r2SCAN meta-GGA gives monoclinic Mo3CrRh6 in P2_1/m, monoclinic a total spin moment per formula unit of 0.00 μB.
HSE06 hybrid DFT predicts that tetragonal Zn2AuBO4 in I-42m, tetragonal has a magnetic moment of 0.00 μB/formula unit.
r2SCAN meta-GGA gives rhombohedral Ag3RhCl6 in R-3, rhombohedral a net magnetic moment of 0.00 μB per formula unit.
DFT (PBE) gives orthorhombic LuBe2F7 in Cmmm, orthorhombic a magnetic moment of 0.00 μB/formula unit.
DFT (PBEsol) predicts that rhombohedral LiZr2TaC2O2 in R-3m, rhombohedral has a magnetic moment of 0.00 μB/formula unit.
DFT (PBEsol) predicts that tetragonal RhCu8 in I4/mmm, tetragonal has a total spin moment of 0.00 μB per formula unit.
DFT (PBEsol) gives ZnNi3O4 in Pm-3m (remark: not the ground state) a total spin moment of 3.34 μB/formula unit.
r2SCAN+U predicts that Na2BeFeF6 in Immm has a net magnetic moment of 0.00 μB per formula unit.